Simulation summary

Crystal, Symmetry, Theory, Result
InNbHf₂, "Cmmm, no. 65", MACE-MPA-0 (machine-learned potential), conventional cell volume 168.6 Å³; number of atoms in the cell 8
Zn₂TlCsP₂, "P3̄m1, no. 164", LDA, conventional cell volume (Z = 1) 143.3 Å³; volume per atom 23.89 Å³